Simulation summary

At the r2SCAN level, Ti3SnO in Cmcm, no. 63 shows a D(E_F) of 0.69 per eV per atom.

According to r2SCAN, Hf4GeC2As in P-6m2, no. 187 has a D(E_F) of 0.30 per eV per atom.

At the r2SCAN level, La2Pd6Sb3 in P-62m, no. 189 shows a D(E_F) of 0.35 per eV per atom.

At the r2SCAN level, Ti5VN3 in Cmmm shows a D(E_F) of 0.42 per eV per atom.